Compound, Space group, System, Method, Remark, Result
W3S2Se2Te2, P3m1, P3m1 order with 4% unlike pairs, rev-vdW-DF2, -, formation energy -0.46 eV per atom
Ni₄PdAlP, P4/mmm, -, r2SCAN, -, field gradient Vzz (Ni) -0.23 ×10²¹ V/m²; field gradient's asymmetry (Ni) 0.78; quadrupole coupling size (Ni) 0.909 MHz; highest NQR line (Ni) 0.498 MHz; field gradient Vzz (Al) 0.16 ×10²¹ V/m²; field gradient's asymmetry (Al) 0.00
KBaAmWO₆, F4̄3m, -, HSE06, -, calculated band gap 2.15 eV
amorphous HfAl2O5, -, "V on Hf's site, mean over sites", r2SCAN, the same calculation in HSE06 failed its lab check; a learned potential made the glass, transition level above valence band (+1/0) 1.54 eV; transition level above valence band (0/-1) 2.34 eV; transition level above valence band (-1/-2) 3.98 eV
MgHgTe2, I-42d, "Te vacancy, in the growth that favours it most", r2SCAN+rVV10 with HSE06 band edges, -, formation energy with Fermi level in mid gap 1.79 eV
Zn₄Ta₂O₉, P3̄c1, -, "a calculation of effective masses (r2SCAN on HSE06's structure, without spin-orbit coupling)", -, distance from the holes' edge to the other spin's 0.00 eV
amorphous La₁₄.₅Si₁₄.₅B₁₁.₃O₄₃.₆N₁₆.₁, -, -, r2SCAN, a learned potential made the glass, static dielectric constant 13.967
Ti2TaNb2B6, Cmmm, -, r2SCAN, -, volume 10.4 Å³ per atom